BeZn3Se3Te (R3m); DSH; computed smallest direct gap: 2.306 eV
HgZn4S3Se2 (Imm2); PBEsol; computed smallest direct gap: 0.819 eV
GeSi<sub>5</sub> (P2/m, monoclinic); WC; computed smallest direct gap: 0.565 eV
AuInS<sub>2</sub> (P4<sub>2</sub>/m, tetragonal), +1% biaxial strain parallel to (001); LAK; computed smallest direct gap: 3.615 eV
AlPbO<sub>3</sub> (P-31m, trigonal), keeping the AlGeO<sub>3</sub> lattice; rev-vdW-DF2; computed smallest direct gap: 1.189 eV
YCuSnS3 (P21/m), +3% biaxial strain in the (001) plane, other dimensions held; HSE06; computed smallest direct gap: 2.270 eV; energy relative to the unstrained cell: 11.58 meV/atom; mean in-plane stress, positive in tension: 2.621 GPa
C<sub>10</sub>H<sub>12</sub>N<sub>2</sub>O<sub>8</sub>S<sub>2</sub> (P-1, triclinic); r2SCAN0; computed smallest direct gap: 6.159 eV
zinc metasilicate ilmenite, +2% (10-10) biaxial strain, out-of-plane dimension fixed; HSE06; computed smallest direct gap: 5.583 eV; energy relative to the unstrained cell: 9.527 meV/atom; mean in-plane stress, positive in tension: 8.354 GPa
Ga<sub>2</sub>GeO<sub>5</sub> (Cmcm, orthorhombic); HISS; computed smallest direct gap: 5.935 eV
cadmium germanium phosphide chalcopyrite, +4.5% biaxial strain parallel to (001); HSE06; computed smallest direct gap: 1.316 eV; energy relative to the unstrained cell: 25.77 meV/atom; mean in-plane stress, positive in tension: 3.913 GPa [expt.: unstrained CdGeP2 (chalcopyrite, I-42d): band gap = 1.8 eV (298 K)]
LiLuS<sub>2</sub> (I4<sub>1</sub>/amd, tetragonal), (001) face, d<sub>slab</sub> = 8.1 Å; HISS+SOC; computed smallest direct gap: 3.590 eV
hexagonal tungsten disilicide (P6<sub>2</sub>22, hexagonal), -1% biaxial strain parallel to (10-10); HSE06; computed smallest direct gap: 1.102 eV
C<sub>8</sub>H<sub>4</sub>N<sub>2</sub> (P2<sub>1</sub>/c, monoclinic), at 0.5 GPa; TM; computed smallest direct gap: 3.382 eV
Na<sub>4</sub>SeO<sub>5</sub> (I4, tetragonal), keeping the Na<sub>4</sub>TeO<sub>5</sub> lattice; DSH; computed smallest direct gap: 6.084 eV
3R-molybdenum diselenide; LDA; computed smallest direct gap: 1.604 eV [expt.: MoSe2 (2H, P63/mmc): smallest direct gap = 1.69 eV (single crystal, 77 K, A exciton series limit, E perpendicular to c, exciton absorption series)]
Na<sub>4</sub>SnSe<sub>4</sub> (P-42<sub>1</sub>c, tetragonal), (001) face, d<sub>slab</sub> = 14.5 Å; HSE06; computed smallest direct gap: 2.564 eV
AgInAt4 (I-4); LDA; computed smallest direct gap: 0.858 eV
monoclinic gallium sesquisulfide, uniaxially strained by -1.5% along [010]; HSE06; computed smallest direct gap: 2.924 eV; energy relative to the unstrained cell: 0.838 meV/atom; uniaxial stress, positive in tension: -0.797 GPa [expt.: unstrained Ga2S3 (α, monoclinic, Cc): optical gap = 3.44 eV]
cubic Cs2NaAlF6 (Fm-3m), +1% biaxial strain in the (001) plane; DD-r2SCANH; computed smallest direct gap: 12.54 eV
chalcopyrite ZnSnAs2 (I-42d), +1% biaxial strain in the (001) plane, other dimensions held; HSE12s; computed smallest direct gap: 0.707 eV; energy relative to the unstrained cell: 1.926 meV/atom; mean in-plane stress, positive in tension: 1.345 GPa [expt.: unstrained ZnSnAs2 (I-42d): band gap = 0.7 eV]
LiAgIn<sub>2</sub>Se<sub>4</sub> (I-4, tetragonal), +1% biaxial strain parallel to (100); PBE0; computed smallest direct gap: 2.390 eV
Ca<sub>2</sub>CPNIBr (Pm, monoclinic); DD-r2SCANH; computed smallest direct gap: 4.573 eV
ScInAu<sub>2</sub>O<sub>6</sub> (P2/m, monoclinic); GW (G0W0 from HSE06); computed smallest direct gap: 2.927 eV
Ga2AsBi (I-42d), at 4.5 GPa; HSE06; computed smallest direct gap: 0.394 eV
LiTaIrAl (F-43m, cubic), at 12 GPa; HSE06; computed smallest direct gap: 2.131 eV
Al<sub>6</sub>Te<sub>2</sub>Se<sub>3</sub>S (P3m1, trigonal), +2% (0001) biaxial strain, out-of-plane dimension fixed; PBEsol+D3; computed smallest direct gap: 1.282 eV
Ag<sub>2</sub>SnS<sub>2</sub>Se (Cmc2<sub>1</sub>, orthorhombic), (100) face, d<sub>slab</sub> = 6.1 Å; HSE06; computed smallest direct gap: 2.882 eV
In<sub>4</sub>CO<sub>4</sub> (Cmc2<sub>1</sub>, orthorhombic); r2SCAN; computed smallest direct gap: 1.457 eV
NaGeP (P6<sub>3</sub>mc, hexagonal), (11-20) face, d<sub>slab</sub> = 9.0 Å; HISS; computed smallest direct gap: 1.064 eV
Sn<sub>3</sub>PtS<sub>4</sub>Se<sub>2</sub>Te<sub>2</sub> (P1, triclinic); HSE06+D3(BJ); computed smallest direct gap: 1.426 eV
BeMg3Te4 (Cm), -1% uniaxial strain along [010]; LDA; computed smallest direct gap: 2.109 eV
Ba2ZrTiN4 (P4mm); r2SCANh; computed smallest direct gap: 1.851 eV